First-principles data

crystal  space group  theory  result
hexagonal Gd₂O₂S  P3̄m1  DFT (PBE)  cell volume V (5 atoms) 86.70 Å³; volume per atom 17.34 Å³
SnGeO4  Cmmm  SevenNet-l3i5 (machine-learned potential)  cell volume V 133.8 Å³; number of formula units Z 2
I₆K₄Pb  Pbam  DFT (PBE)  volume of the unit cell 969.7 Å³; number of atoms in the cell 22; volume per atom 44.08 Å³
GdIn₃  Pm3̄m  LDA+U  unit cell volume (4 atoms) 93.27 Å³
HgGe5Si2SbAs  Imm2  HSEsol  volume of the conventional unit cell 473.8 Å³; number of atoms in the cell 20; volume per atom 23.69 Å³
PbF2  Fm-3m  OFR2  cell volume 204.1 Å³; number of formula units Z 4
SrAu2Ge2  I4/mmm  DFT (PBE)  unit cell volume (10 atoms) 221.5 Å³; volume per atom 22.15 Å³
BiO₇VW  P1̄  r2SCAN+rVV10  unit-cell volume (Z = 8) 1026 Å³; volume per atom 12.82 Å³
Na2MnCl4  Pbam  MACE-MPA-0 (machine-learned potential)  unit cell volume 327.7 Å³; number of formula units Z 2
Br₂Se  Fd3̄m  r2SCAN+rVV10  unit cell volume 1680 Å³; number of formula units Z 8; volume per atom 70.02 Å³
As₃Cd₂Ge₂P  C2  DFT (PBEsol)  volume of the unit cell 387.4 Å³; number of formula units Z 2
cubic AgO₃Ta  -  DFT (PBEsol)  unit cell volume 61.84 Å³; number of atoms in the cell 5
CuIn2  Fm-3m  DFT-LDA  unit cell volume (Z = 4) 234.5 Å³
CdAs2  P41212  DFT (PBEsol)  unit cell volume 645.2 Å³; number of atoms in the cell 24; volume per atom 26.88 Å³
Ir4Bi4TeS3  R3  r2SCAN meta-GGA  unit cell volume (hexagonal axes) 749.7 Å³; number of formula units Z 3
BaCsF₆FrSr  F4̄3m  PET-MAD-S 1.6 (machine-learned potential)  cell volume 954.9 Å³; number of formula units Z 4